Simulation summary

r²SCAN predicts that SrAg2Sn2 [I4/mmm] has an electronic density of states at the Fermi level N(E_F) of 0.40 per eV per atom. r²SCAN gives La2Pd4Ge3P [P-4m2] an electronic density of states at the Fermi level N(E_F) of 0.60 per eV per atom.